Simulation summary

compound; symmetry; theory; result
Mn13Sn3; Pm-3m; PET-OMat-S (machine-learned potential); "cell volume 210.6 Å³; number of formula units Z 1"
cubic Ga₃AlAu₄Zr₄; P4̄3m; PET-OMat-S (machine-learned potential); "cell volume 251.1 Å³; number of formula units Z 1; volume per atom 20.92 Å³"
tetragonal TaSiAs; P4/nmm; PET-OMAD-S (machine-learned potential); "cell volume 95.05 Å³; number of atoms in the cell 6"
monoclinic Fe₁₁NaO₁₆; P2/m; r²SCAN+U; cell volume (Z = 1) 300.4 Å³
rhombohedral As₈Te₃; R3̄m; rev-vdW-DF2; "cell volume (hexagonal axes) 806.4 Å³; number of formula units Z 3"
BaSrPd4Sn4; P-1; HSE; "cell volume 246.4 Å³; number of formula units Z 1; volume per atom 24.64 Å³"
SnGe; F-43m; r²SCAN; "cell volume 230.3 Å³; number of formula units Z 4"
orthorhombic MoNb₂N₃; Immm; DFT-LDA; cell volume (Z = 2) 121.5 Å³
orthorhombic Nb₃TaAsP₃; Pmm2; HSE; "cell volume 128.2 Å³; number of formula units Z 1"
Ni; Fm-3m; r²SCAN; cell volume (4 atoms) 42.07 Å³
InGa4AlN6; P3m1; rev-vdW-DF2; "cell volume 144.9 Å³; number of atoms in the cell 12"
BaAgCuAlSe4; I-4; r²SCAN+rVV10; "cell volume (16 atoms) 393.3 Å³; volume per atom 24.58 Å³"
rhombohedral AlScSiO; R3̄m; DFT-LDA; cell volume (hexagonal axes, 24 atoms) 366.0 Å³
A15 PtTa₃; -; r²SCAN; cell volume (8 atoms) 138.1 Å³
rhombohedral OsCl₂F₆; R3̄; rev-vdW-DF2; "cell volume (hexagonal axes) 469.1 Å³; number of atoms in the cell 27"
orthorhombic Mn₂NiHgO₆; Cmcm; r²SCAN+U; "cell volume 484.4 Å³; number of atoms in the cell 40; volume per atom 12.11 Å³"
orthorhombic NiSi; Pnma; r²SCAN; "cell volume 95.18 Å³; number of atoms in the cell 8"
rhombohedral CoHgS₂; R3m; r²SCAN; "cell volume (hexagonal axes, Z = 3) 260.5 Å³; volume per atom 21.71 Å³"
orthorhombic SnZrPb₂O₆; Pmm2; GGA-PBE; "cell volume 146.0 Å³; number of atoms in the cell 10; volume per atom 14.60 Å³"
tetragonal CrV₄N₅; I4/m; SevenNet-l3i5 (machine-learned potential); "cell volume 176.3 Å³; number of formula units Z 2"
rhombohedral NbTiC₂; R3̄m; GGA-PBEsol; "cell volume (hexagonal axes) 125.6 Å³; number of formula units Z 3; volume per atom 10.46 Å³"
cubic Y₂Ca₃Si₃O₁₂; Ia3̄d; r²SCAN; "cell volume 1974 Å³; number of formula units Z 8"
monoclinic EuO₂H₂Cl; P2₁/m; r²SCAN+rVV10; cell volume (Z = 2) 143.0 Å³
Cd4ZnSe5; I-4m2; PBEsol+D3(BJ); "cell volume 534.6 Å³; number of formula units Z 2"
tetragonal CrAlTl₂F₆; I4/mmm; r²SCAN+U; "cell volume (Z = 2) 307.6 Å³; volume per atom 15.38 Å³"
monoclinic ZnCd₅S₄TeSe; Pm; PET-OMat-S (machine-learned potential); "cell volume 326.5 Å³; number of atoms in the cell 12; volume per atom 27.21 Å³"
Ag3Cu2NiIn2; R3m; SevenNet-l3i5 (machine-learned potential); "cell volume (hexagonal axes) 398.6 Å³; number of atoms in the cell 24"
hexagonal ZrHfSbP; P6₃mc; r²SCAN; "cell volume 167.4 Å³; number of formula units Z 2; volume per atom 20.92 Å³"
rhombohedral SiS₂F₁₂; R3̄; HSE06+D3; "cell volume (hexagonal axes) 624.1 Å³; number of formula units Z 3"
brownmillerite In₂Sr₂O₅; -; HSE; "cell volume 562.7 Å³; number of atoms in the cell 36"
lanarkite (Pb₂SO₅); -; GGA-PBEsol; cell volume (32 atoms) 498.1 Å³
rhombohedral ScMgLiTeO₆; R3; r²SCAN; cell volume (hexagonal axes, 30 atoms) 324.0 Å³